We ran r2SCAN on LiY2TaO6 (R3) and found that its energy above the convex hull is 66 meV atom⁻¹, its cohesion energy is 6.86 eV atom⁻¹, its volumetric mass density is 5.95 g/cc and its formation energy per atom including spin-orbit coupling is -3.380 eV atom⁻¹. When Co3Si (Pm-3m) (spins alternating (111) planes) is calculated with HSE12s (remark: doubtful: it includes the strain energy of another functional's geometry), the relative energy (reference: run with ferromagnetic initial moments) is 301.6 meV per Co atom. When Ba2Mg2Ag2AlGa (Pm, No. 6) is calculated with PET-OMAD-S (machine-learned potential), the mixing enthalpy with respect to R3m BaMgAgGa and R3m BaMgAgAl is 0.196 meV atom⁻¹. We ran r2SCAN+D3(BJ) on Mo2VS4Se2 (P3m1, No. 156) (remark: doubtful: it includes the strain energy of another functional's geometry) and found that its formation energy is -0.96 eV atom⁻¹. When the interface between a-La0.7Si0.3O1.2N0.3 and GaN is calculated with r2SCAN with hybrid band edges (remark: a learned potential made the glass; this method failed a lab check: barrier for electrons), the band offset CBM(insulator) − CBM(semiconductor) is 1.904 eV. When BaPd2Ga (R-3m, No. 166) is calculated with r2SCAN, the cell volume per atom is 23.6 Å³/atom. We ran r2SCAN on Ca6Au5Bi (Cmmm, No. 65) and found that its cell volume per atom is 24.7 Å³/atom. We ran r2SCAN+U on KAgPuBr6 (P-31c, No. 163) and found that its electric field gradient Vzz at K is -0.42 ×10²¹ V/m², its potassium electric field gradient (EFG) asymmetry parameter is 0.33, its unsigned quadrupole coupling constant (QCC) of K is 0.610 MHz, its highest K NQR frequency is 0.311 MHz, its electric field gradient Vzz at Ag is 0.94 ×10²¹ V/m² and its silver electric field gradient (EFG) asymmetry parameter is 0.74. When SrPdGa2Ge (Imm2) is calculated with r2SCAN, the unsigned quadrupole coupling constant (QCC) of Pd is 53.8 MHz, the highest Pd NQR frequency is 16.1 MHz, the electric field gradient Vzz at Ge is -3.81 ×10²¹ V/m², the germanium electric field gradient (EFG) asymmetry parameter is 0.88, the unsigned quadrupole coupling constant (QCC) of Ge is 18.0 MHz and the highest Ge NQR frequency is 2.81 MHz. When Sr2CuP2 (C2/m, No. 12) is calculated with r2SCAN, the number of 3d electrons per copper atom in filled states is 9.8, the occupied Cu 3d band center relative to the Fermi level is -3.76 eV, the number of 3p electrons per phosphorus atom in filled states is 4.6 and the occupied P 3p band center relative to the Fermi level is -3.06 eV. When CoMnIO6 (P-31c) is calculated with HSE06, the calculated Eg is 3.36 eV. We ran r2SCAN+SOC on holes in YAlWO6 (P-31c) and found that its thermopower at 300 K for a doping level of 1e+18 cm⁻³ is 747 μV/K, its thermopower at 300 K for a doping level of 1e+19 cm⁻³ is 549 μV/K, its thermopower at 300 K for a doping level of 1e+20 cm⁻³ is 351 μV/K and its thermopower at 300 K for a doping level of 1e+21 cm⁻³ is 158 μV/K.